Simulation summary

When BaMgBiSb (I4/mmm, #139) is calculated with r2SCAN+rVV10, the shear modulus G is 27.2 GPa, the Young's modulus (Y) is 65.5 GPa, the Poisson's ratio ν is 0.20, the ρ_calc is 6.18 g/cm^3, the bulk modulus −V(∂P/∂V) is 36.0 GPa and the elastic anisotropy (universal index) is 0.27.

When Fe3Zn2 (R-3m, #166) is calculated with r2SCAN+DMFT at 600 K with a fixed double counting, paramagnetic, the PM-state E_gap (DMFT) is 0.0 eV, the largest instantaneous local magnetic moment along one axis from DMFT is 2.14 μ_B and the maximum persistent local moment μ_loc (one Cartesian component, paramagnetic DMFT) is 1.40 μ_B.

When Ba2SrIrO6 (C2/m, #12) is calculated with r2SCAN, the maximum local magnetic moment is 1.19 μ_B, the saturation magnetic polarisation J_s is 0.00 T and the FM stabilisation energy against the most favourable competing order is -39 meV per magnetic atom.

We ran r2SCAN+rVV10 on SrCaZnAs2 (Cmc21) (at 600 K) and found that its frequency below which phonons contribute 50% of κ_L is 49 cm⁻¹ and its frequency below which phonons contribute 90% of κ_L is 136 cm⁻¹.

We ran r2SCAN on the (-111) surface of Ca7CuZn24O32 (P1) and found that its surface energy σ is 0.86 J m⁻².

We ran r2SCAN on SrRhCuSb2 (P4/nmm, #129) and found that its free-carrier plasma frequency is 3.84 eV, its r.m.s. Fermi speed is 4.69 ×10⁵ m/s, its ρ·λ is 17.5 ×10⁻¹⁶ Ω m², its smallest principal plasma frequency is 1.56 eV, its largest principal plasma frequency is 4.57 eV and its ρλ product along the best axis is 12.5 ×10⁻¹⁶ Ω m².

We ran PBEsol on a (10-10) film of Sc3RhNi2Sn3 (ca. 13 Å thick, in the ordered crystal's own setting, outermost Sc sites occupied by Ti) and found that its net magnetization is 0.09 Bohr magnetons per atom.

When BaAg2Se2 (Pnma, #62) is calculated with r2SCAN+rVV10 shifted to the HSE06 gap, the n_∞ is 2.81, the electronic contribution to the dielectric constant is 7.90, the refractive index at 589 nm is 3.09, the long-wavelength Δn is 0.109, the 589 nm birefringence is 0.569 and the threshold energy for direct absorption of 1 per micrometer is 1.21 eV.